First-principles data

formula	symmetry	functional	result
Mo14 V1 Zr1	#65	r2SCAN meta-GGA	states at the Fermi level per eV per atom of its element (Zr 4d) 0.25; states at the Fermi level per eV per atom of its element (V 3d) 0.62; states at the Fermi level per eV per atom of its element (Mo 4d) 0.44
La1 Ni1 Rh1 Sb2	#129	r2SCAN meta-GGA	states at the Fermi level per eV per atom of its element (La 5d) 0.35; states at the Fermi level per eV per atom of its element (La 4f) 0.074; states at the Fermi level per eV per atom of its element (Ni 3d) 0.31; states at the Fermi level per eV per atom of its element (Rh 4d) 0.54; states at the Fermi level per eV per atom of its element (Sb 5s) 0.040; states at the Fermi level per eV per atom of its element (Sb 5p) 0.22
VNi2Al3	P4/mmm	r2SCAN meta-GGA	states at the Fermi level per eV per atom of its element (V 3d) 0.58; states at the Fermi level per eV per atom of its element (Ni 3d) 0.36; states at the Fermi level per eV per atom of its element (Al 3p) 0.17
Ag3 Ir1 Y4	#166	r2SCAN meta-GGA	states at the Fermi level per eV per atom of its element (Y 4d) 0.85; states at the Fermi level per eV per atom of its element (Ir 5d) 0.30; states at the Fermi level per eV per atom of its element (Ag 4d) 0.075
Al3 Au2 Sr2	#12	r2SCAN meta-GGA	states at the Fermi level per eV per atom of its element (Sr 4d) 0.60; states at the Fermi level per eV per atom of its element (Au 5d) 0.10; states at the Fermi level per eV per atom of its element (Al 3p) 0.47
Ti4 Zr3	#176	r2SCAN meta-GGA	states at the Fermi level per eV per atom of its element (Zr 4d) 0.85; states at the Fermi level per eV per atom of its element (Ti 3d) 1.11
Pt6Cu5P	C2/m	r2SCAN meta-GGA	states at the Fermi level per eV per atom of its element (Pt 5d) 0.35; states at the Fermi level per eV per atom of its element (Cu 3d) 0.19; states at the Fermi level per eV per atom of its element (P 3p) 0.30
Au1 Nb2 Zn1	#11	r2SCAN meta-GGA	states at the Fermi level per eV per atom of its element (Nb 4d) 1.24; states at the Fermi level per eV per atom of its element (Au 5d) 0.19; states at the Fermi level per eV per atom of its element (Zn 3d) 0.032
Au7 Cu5	#12	r2SCAN meta-GGA	states at the Fermi level per eV per atom of its element (Cu 3d) 0.095; states at the Fermi level per eV per atom of its element (Au 5d) 0.079
As7 V12	#174	r2SCAN meta-GGA	states at the Fermi level per eV per atom of its element (V 3d) 0.69; states at the Fermi level per eV per atom of its element (As 4s) 0.009; states at the Fermi level per eV per atom of its element (As 4p) 0.073
Co2 Ir1 Sb6	#162	r2SCAN meta-GGA	states at the Fermi level per eV per atom of its element (Co 3d) 0.79; states at the Fermi level per eV per atom of its element (Ir 5d) 0.29; states at the Fermi level per eV per atom of its element (Sb 5s) 0.017; states at the Fermi level per eV per atom of its element (Sb 5p) 0.37
Ir4ZnAl3	R-3m	r2SCAN meta-GGA	states at the Fermi level per eV per atom of its element (Ir 5d) 0.16; states at the Fermi level per eV per atom of its element (Zn 3d) 0.012; states at the Fermi level per eV per atom of its element (Al 3p) 0.074
Eu3 Ga8	#71	r2SCAN meta-GGA	states at the Fermi level per eV per atom of its element (Eu 5d) 0.43; states at the Fermi level per eV per atom of its element (Eu 4f) 0.99; states at the Fermi level per eV per atom of its element (Ga 4s) 0.025; states at the Fermi level per eV per atom of its element (Ga 4p) 0.24
CuNi2Se3	P21/m	r2SCAN+rVV10	states at the Fermi level per eV per atom of its element (Cu 3d) 0.32; states at the Fermi level per eV per atom of its element (Ni 3d) 0.81; states at the Fermi level per eV per atom of its element (Se 4p) 0.61
Ga9 Pd3 Sr1	#12	r2SCAN meta-GGA	states at the Fermi level per eV per atom of its element (Sr 4d) 0.26; states at the Fermi level per eV per atom of its element (Pd 4d) 0.19; states at the Fermi level per eV per atom of its element (Ga 4s) 0.095; states at the Fermi level per eV per atom of its element (Ga 4p) 0.19
MgMnCr2Se6	R3	r2SCAN meta-GGA	states at the Fermi level per eV per atom of its element (Mn 3d) 0.052; states at the Fermi level per eV per atom of its element (Cr 3d) 0.047; states at the Fermi level per eV per atom of its element (Se 4p) 0.029